r²SCAN gives a (20-1)-oriented surface of Sc2WMn3 in C2/m (outermost layer half a layer of W, subsurface Sc) a tensile surface stress averaged over directions of 0.8 N/m.
r2SCAN+rVV10 predicts that a (100)-oriented surface of sodium tetrabromogallate in Pnma (outermost layer 2 Br, subsurface Na) has a tensile surface stress averaged over directions of 0.0 N/m.
r²SCAN predicts that the (001) surface of Ti2Rh in I4/mmm (ending in half a plane of Rh over Ti) has a tensile surface stress averaged over directions of 1.6 N/m.
r²SCAN gives a (101)-oriented surface of SrPd2GaAl in P4/nmm (outermost layer half a layer of Sr, subsurface PdGa) a tensile surface stress averaged over directions of 0.9 N/m.
r2SCAN+rVV10 predicts that a (001)-oriented surface of Er6CoBr10 in P-1 (outermost layer Br, subsurface Br and Br) (remark: 4f levels left out) has a tensile surface stress averaged over directions of 0.0 N/m.
r²SCAN predicts that the (10-10) surface of Tl3AsO4 in P63 (ending in Tl over O and Tl) has a tensile surface stress averaged over directions of 0.1 N/m.
r²SCAN predicts that a (101)-oriented surface of CmSi2 in I41/amd (outermost layer Cm, subsurface Si) has a tensile surface stress averaged over directions of 0.2 N/m.
r2SCAN+rVV10 predicts that a (11-1)-oriented surface of strontium triarsenide in C2/m (outermost layer As, subsurface As and Sr) has a tensile surface stress averaged over directions of 1.1 N/m.
r²SCAN predicts that a (001)-oriented surface of LaSn2 in Cmmm (outermost layer half a layer of Sn, subsurface La2Sn) has a tensile surface stress averaged over directions of 0.1 N/m.
r²SCAN gives a (100)-oriented surface of Y3C4 in P4/mnc (outermost layer Y (out of Y3C3), subsurface Y2C (out of Y3C3), YC2 (out of Y3C3), 2 C, Y2C3 (out of Y3C3) and Y3C4) a tensile surface stress averaged over directions of -0.3 N/m.
r²SCAN gives a (20-1)-oriented surface of Pr2Ni5B4 in C2/m (outermost layer B, subsurface Pr) a tensile surface stress averaged over directions of 2.3 N/m.
r²SCAN predicts that a (112)-oriented surface of CeIr2Ge2 in P4/nmm (outermost layer IrGe, subsurface Ce2Ir2Ge2) has a tensile surface stress averaged over directions of 2.7 N/m.
r²SCAN gives a (111)-oriented surface of tantalum monohydride in Cccm (outermost layer H, subsurface 2 Ta) a tensile surface stress averaged over directions of 5.4 N/m.
r²SCAN gives a (101)-oriented surface of rutile palladium dioxide (outermost layer O, subsurface Pd) a tensile surface stress averaged over directions of 2.8 N/m.
r²SCAN gives a (110)-oriented surface of L12 Zr3Al (outermost layer half a layer of ZrAl, subsurface 2 Zr) a tensile surface stress averaged over directions of 2.0 N/m.
r²SCAN gives a (11-3)-oriented surface of double perovskite La2CoIrO6 (outermost layer O, subsurface 3 O) a tensile surface stress averaged over directions of 1.3 N/m.
r²SCAN gives the (010) surface of Sr7Ru4O19 in C2/m (ending in half a plane of O over Sr7Ru4O7, 12 O and Sr7Ru4O7) a tensile surface stress averaged over directions of -0.7 N/m.
r2SCAN+rVV10 gives the (10-10) surface of BaMg2Sb2 in P-3m1 (ending in half a plane of Ba over MgSb) a tensile surface stress averaged over directions of -0.1 N/m.